DFT results

At the a learned potential, on a structure that the potential relaxed and DFT didn't level, rhombohedral BeCu₃Cs₂F₁₀ (R3m, rhombohedral) shows a V_MLIP (MLIP-relaxed geometry, not DFT-relaxed) of 15.04 Å³ per atom, a formation energy from a machine-learning potential on its own relaxed structure without DFT relaxation of -2.501 eV per atom and a ML-potential decomposition energy (negative if stable, structure relaxed by the potential and not by DFT) of -1 meV/atom.